[r²SCAN] BiPd3O6 (Cmmm): plasma frequency ωp = 2.29 eV, RMS Fermi velocity = 3.33 ×10⁵ m/s, figure of merit ρ0λ = 33.1 ×10⁻¹⁶ Ω m², minimum plasma energy ħω_p = 1.92 eV, maximum plasma frequency = 2.89 eV, electrical resistivity times electron mean free path (ρ·λ) for transport along the best axis = 20.4 ×10⁻¹⁶ Ω m²
[r²SCAN] BaAg5 (P6/mmm): plasma energy ħω_p along a = 3.9 eV, plasma frequency ωp along c = 7.0 eV